Within r2SCAN+rVV10, ZrHfS₆ (Pm) (T/K = 300) is found to have a cubic anharmonicity of the forces at classical thermal amplitudes as a percentage of the harmonic term of 16, a % of heat-carrying phonon scattering from 4ph processes of 9 and a coherence contribution to lattice thermal conductivity in percent of 1.
ZnMg₃₁O₃₂ (Pm3̄m) (T/K = 600) was studied in DFT (r2SCAN), where its cubic anharmonicity of the forces at classical thermal amplitudes as a percentage of the harmonic term equals 17 and its % of heat-carrying phonon scattering from 4ph processes equals 12.
Within DFT (r2SCAN), M-yttrium niobate (T/K = 300) is found to have a cubic anharmonicity of the forces at classical thermal amplitudes as a percentage of the harmonic term of 14, a % of heat-carrying phonon scattering from 4ph processes of 8 and a coherence contribution to lattice thermal conductivity in percent of 9.
A15 AuV₃ (T/K = 300) was studied in DFT (r2SCAN), where its cubic anharmonicity of the forces at classical thermal amplitudes as a percentage of the harmonic term equals 13, its % of heat-carrying phonon scattering from 4ph processes equals 4 and its coherence contribution to lattice thermal conductivity in percent equals 1.
BaDy2PdO5 (P4/mbm) (at 600 K) was studied in DFT (r2SCAN), where its cubic anharmonicity of the forces at classical thermal amplitudes as a percentage of the harmonic term equals 21, its % of heat-carrying phonon scattering from 4ph processes equals 15 and its coherence contribution to lattice thermal conductivity in percent equals 31.
La₂OS₂ (Pnma) (T/K = 600) was studied in DFT (r2SCAN), where its cubic anharmonicity of the forces at classical thermal amplitudes as a percentage of the harmonic term equals 22, its % of heat-carrying phonon scattering from 4ph processes equals 9 and its coherence contribution to lattice thermal conductivity in percent equals 14.
Within r2SCAN+rVV10, Ca₂Sr₂SbAsO (I4mm) (T/K = 300) is found to have a cubic anharmonicity of the forces at classical thermal amplitudes as a percentage of the harmonic term of 15, a % of heat-carrying phonon scattering from 4ph processes of 12 and a coherence contribution to lattice thermal conductivity in percent of 3.
Within DFT (r2SCAN), Cu3TeS3Cl (R3m) (at 300 K) is found to have a cubic anharmonicity of the forces at classical thermal amplitudes as a percentage of the harmonic term of 26, a % of heat-carrying phonon scattering from 4ph processes of 32 and a coherence contribution to lattice thermal conductivity in percent of 11.
Within r2SCAN+rVV10, Gd₂GeI₂ (P3̄m1) (T/K = 600) is found to have a cubic anharmonicity of the forces at classical thermal amplitudes as a percentage of the harmonic term of 28, a % of heat-carrying phonon scattering from 4ph processes of 15 and a coherence contribution to lattice thermal conductivity in percent of 2.
Ge4TeSe3 (R3m) (at 300 K) was studied in r2SCAN+rVV10, where its cubic anharmonicity of the forces at classical thermal amplitudes as a percentage of the harmonic term equals 24, its % of heat-carrying phonon scattering from 4ph processes equals 9 and its coherence contribution to lattice thermal conductivity in percent equals 9.
Cr₄LaSe₈ (R3̄m) (T/K = 600) was studied in DFT (r2SCAN), where its cubic anharmonicity of the forces at classical thermal amplitudes as a percentage of the harmonic term equals 27, its % of heat-carrying phonon scattering from 4ph processes equals 12 and its coherence contribution to lattice thermal conductivity in percent equals 11.
Within DFT (r2SCAN), Sc₄Y₃LaO₁₂ (Pm) (T/K = 600) is found to have a cubic anharmonicity of the forces at classical thermal amplitudes as a percentage of the harmonic term of 19, a % of heat-carrying phonon scattering from 4ph processes of 23 and a coherence contribution to lattice thermal conductivity in percent of 45.
Within r2SCAN+U, Ta₂Mn₂Mg₂O₉ (P3̄c1) (T/K = 600) is found to have a cubic anharmonicity of the forces at classical thermal amplitudes as a percentage of the harmonic term of 23, a % of heat-carrying phonon scattering from 4ph processes of 10 and a coherence contribution to lattice thermal conductivity in percent of 23.
Within DFT (r2SCAN), manganese(II) hexacyanoruthenate(II) (P3̄1m) (T/K = 300) is found to have a cubic anharmonicity of the forces at classical thermal amplitudes as a percentage of the harmonic term of 16.
Within DFT (r2SCAN), IrAuS₂ (P6₃/mmc) (T/K = 300) is found to have a cubic anharmonicity of the forces at classical thermal amplitudes as a percentage of the harmonic term of 13, a % of heat-carrying phonon scattering from 4ph processes of 11 and a coherence contribution to lattice thermal conductivity in percent of 0.00.
rankinite (tricalcium disilicate) (T/K = 600) was studied in DFT (r2SCAN), where its cubic anharmonicity of the forces at classical thermal amplitudes as a percentage of the harmonic term equals 21, its % of heat-carrying phonon scattering from 4ph processes equals 25 and its coherence contribution to lattice thermal conductivity in percent equals 65.